compound & space group & functional & result \\
\hline
monoclinic ordered TlI0.5Cl0.5 & Pm, no. 6 & optB88-vdW & unit cell volume (4 atoms) 143.5 Å³ \\
ZrTaPt & P4/nmm & GGA-PBEsol & unit cell volume (Z = 2) 111.5 Å³ \\